DFT results

## orthorhombic beryllium silicon nitride (Pna2_1, No. 33)
MACE-MPA-0 (machine-learned potential) results
conventional cell volume: 136.2 Å³
number of atoms in the cell: 16
volume per atom: 8.513 Å³

## Cu2Ca2AsSb (P-6m2, No. 187)
DFT-LDA results
unit cell volume: 122.6 Å³
number of formula units Z: 1

## La3InTe2 (Immm)
r2SCAN+rVV10 results
volume of the unit cell (Z = 2): 412.2 Å³
volume per atom: 34.35 Å³

## Zr2LuO5F (Imm2, No. 44)
r2SCANh results
unit cell volume: 206.6 Å³
number of atoms in the cell: 18

## Pb2HgTe3 (lead mercury telluride) (Immm, No. 71)
GGA-PBE results
unit-cell volume (Z = 2): 397.3 Å³

## Ca2Au5Al2 (P4/mmm)
r²SCAN results
unit cell volume: 182.8 Å³
number of atoms in the cell: 9

## Sc-W-Ag compound Sc31WAg32 (Im-3m, No. 229)
r²SCAN results
unit cell volume: 2531 Å³
number of formula units Z: 2

## sodium trihydrogen selenite (P2_1/c, No. 14)
DFT-LDA results
conventional cell volume: 254.4 Å³
number of atoms in the cell: 24
volume per atom: 10.60 Å³

## weberite-type La3TaO7 (Cmcm)
HSE results
cell volume V: 658.2 Å³
number of atoms in the cell: 44

## Ba4W3O12 (barium tungsten oxide) (R-3m, No. 166)
r²SCAN results
unit cell volume (hexagonal axes, 57 atoms): 796.9 Å³
volume per atom: 13.98 Å³

## BiFeInTe4 (Pc)
r2SCAN+rVV10 results
volume of the conventional unit cell (28 atoms): 905.5 Å³
volume per atom: 32.34 Å³

## CrRbH2S (Cmcm, No. 63)
r²SCAN results
unit cell volume: 409.2 Å³
number of formula units Z: 4

## LaCuZn2Ge (lanthanum copper zinc germanide) (Fmm2, No. 42)
GAM results
unit cell volume: 396.2 Å³
number of atoms in the cell: 20
volume per atom: 19.81 Å³

## Ta-Pd-In compound TaPd2In (P4/mmm, No. 123)
MACE-MPA-0 (machine-learned potential) results
cell volume: 69.05 Å³
number of formula units Z: 1

## Rh-Pt-Ni-Al compound Rh2Pt2Ni3Al7 (P4/mmm, No. 123)
HSE results
volume of the unit cell (Z = 1): 180.6 Å³

## InAl7As5Bi3 (R3m, No. 160)
PET-OMat-S+D3(BJ) (machine-learned potential) results
unit-cell volume (hexagonal axes, 48 atoms): 1284 Å³

## Ni-Ag-Al compound NiAg7Al8 (Pm-3m, No. 221)
HSE results
unit-cell volume (16 atoms): 255.4 Å³
volume per atom: 15.96 Å³

## Ba-Pt compound Ba2Pt3 (P6_3/mmc, No. 194)
r2SCAN+rVV10 results
volume of the unit cell (10 atoms): 247.9 Å³

## Er-Mg-Sn compound ErMgSn (I4/mmm, No. 139)
r²SCAN results
unit cell volume (Z = 4): 298.7 Å³
volume per atom: 24.89 Å³

## Co2VSi (cobalt vanadium silicide) (F-43m, No. 216)
r²SCAN results
volume of the conventional unit cell: 183.8 Å³
number of formula units Z: 4

## double perovskite MoCoSr2O6 (I4/m, No. 87)
r²SCAN results
unit cell volume (20 atoms): 244.6 Å³

## zircon-type yttrium orthovanadate
GGA-PBE results
unit cell volume (24 atoms): 326.6 Å³

## GaTlSeTe (Fmmm, No. 69)
GGA-PBEsol results
volume of the conventional unit cell (Z = 8): 883.9 Å³

## K2PdSe2 (potassium palladium selenide) (Cmc2_1, No. 36)
GGA-PBEsol results
unit cell volume (20 atoms): 545.0 Å³